Computed values

- tetragonal CuHg2GaS4(110) surface (I-4), terminated by half a layer of CuHg, with S beneath: r2SCAN calculated surface electronic gap 0.18 eV